formula & space group & theory & highest vibrational frequency at Γ including longitudinal-transverse optical splitting [cm-1] & observed \\
\hline
huebnerite manganese tungsten oxide & - & B3LYP & 886 & - \\
wurtzite CdS & P63mc & DFT-LDA & 307 & zone-centre LO phonon 306 cm⁻¹ (wurtzite) \\